Computed values

P3121 Se(10-10) on I4/mmm Ba2SnO4(001) | r²SCAN+rVV10 | work of separation 0.495 J/m² | shortest distance across 1.95 Å | interface dipole 1.98 eV
Cs2NiCl5 (P4/mmm) | DFT-PBEsol (remark: doubtful) | electron effective mass 1.75 electron masses
TiFe3Rh4 (P4/mmm) | DFT-r2SCAN | electrons per atom (filled shells, Ti 3d) 2.8 | band centre from the Fermi level (filled shells, Ti 3d) -3.05 eV | electrons per atom (filled shells, Fe 3d) 6.4 | band centre from the Fermi level (filled shells, Fe 3d) -4.08 eV | electrons per atom (filled shells, Rh 4d) 8.4 | band centre from the Fermi level (filled shells, Rh 4d) -3.47 eV
Ru2Co2NiRh (Pmm2) | MACE-MPA-0 (machine-learned potential) | volume 12.7 Å³ per atom